Computed values

r²SCAN+rVV10 run on Tm2LaRb3S6 in C2/m (remark: 4f levels left out) finished: energy above hull = 11 meV/atom, density = 4.66 g/cm³
r2SCAN run on Al2CuCo in I4/mmm, +1% uniaxial strain along [110] finished: mean transverse strain = -0.375 %
PBEsol+DMFT run on VSeBr in P21/m, at 2 GPa finished: largest lasting moment of a d shell in the paramagnet = 1.897 μB, largest instantaneous moment of a d shell = 2.404 μB
r2SCAN run on AlPd2Sr2 in C2/c finished: plasma frequency = 2.52 eV, rms Fermi velocity = 4.93 ×10⁵ m/s, resistivity times mean free path = 40.8 ×10⁻¹⁶ Ω m², lowest plasma frequency = 1.98 eV, highest plasma frequency = 3.32 eV, resistivity times mean free path along best axis = 25.2 ×10⁻¹⁶ Ω m²
r²SCAN+rVV10 run on P4S7 in P21/c finished: mean Bader basin volume (P) = 15.1 Å³, mean Bader basin volume (S) = 28.7 Å³
MGGAC run on Zr3SiN in Cmcm, (100) facet, 5.1 Å film finished: work function = 3.4 eV
r²SCAN+rVV10 run on IrRhBa2Si2 in P-4m2, iridium-193 Mössbauer spectra finished: isomer shift against Ir metal (Ir) = 0.23 mm/s
r²SCAN+rVV10 run on ZrMgBa2Se5 in Cmc21 finished: elastic constant (C11) = 89.2 GPa, elastic constant (C12) = 25.0 GPa, elastic constant (C13) = 32.1 GPa, elastic constant (C22) = 56.9 GPa, elastic constant (C23) = 30.1 GPa, elastic constant (C33) = 59.1 GPa